| formula | symmetry | method | result |
|---|---|---|---|
| orthorhombic IrNi₅MoW | Amm2 | r²SCAN | unit cell volume 195.3 Å³; number of formula units Z 2 |
| monoclinic InAl₇P₂As₂Sb₄ | Cm | PET-OMat-S+D3(BJ) (machine-learned potential) | conventional cell volume 821.3 Å³; number of formula units Z 2 |
| monoclinic GdRb₃As₂S₈ | C2/c | r²SCAN+rVV10 | cell volume V (56 atoms) 1598 Å³ |
| tetragonal Pb₂KTlI₆ | P4/mmm | PBE | unit cell volume (10 atoms) 520.1 Å³ |
| trigonal In₃Al₂ScN₆ | P31m | PBEsol | unit cell volume 161.8 Å³; number of formula units Z 1 |
| BiTi7Si8O28 | C2 | r²SCAN+U | unit cell volume (88 atoms) 996.2 Å³ |
| trigonal Sn₂GeSi | P3m1 | WC | unit cell volume 110.6 Å³; number of formula units Z 1 |
| rhombohedral NbTiC | R3m | MACE-MPA-0 (machine-learned potential) | unit cell volume (hexagonal axes, 9 atoms) 123.5 Å³ |
| YMgCo2Ge2 | P-3m1 | r²SCAN | unit cell volume 97.38 Å³; number of atoms in the cell 6 |
| monoclinic MoNbO₄ | P2₁ | r²SCAN | volume of the conventional unit cell (Z = 2) 137.0 Å³ |
| β-MoSi₂ | P6₂22 | LDA | unit-cell volume (Z = 3) 117.3 Å³ |
| orthorhombic Co₃Fe | Cmmm | MACE-MPA-0 (machine-learned potential) | conventional cell volume (Z = 2) 89.78 Å³; volume per atom 11.22 Å³ |